DFT results

ordered Ba1.5Sr0.5Ni (#12) / r2SCAN+rVV10 / energy above the convex hull: 49 meV/atom / E_coh: 3.04 eV per atom / density of states at the Fermi level: 0.66 per eV per atom / band-structure Sommerfeld coefficient γ_band: 4.65 mJ/(mol K²) / calculated density: 4.10 g/cm3
hcp Fe (#194), biaxially strained by -1.5% in the (11-20) plane / PBEsol+DMFT / electronic specific heat coefficient: 4.035 mJ/(mol K²); vs experiment: unstrained Fe (Im-3m): Sommerfeld coefficient 5.02 mJ/(mol K²) (low-temperature linear term, rough value)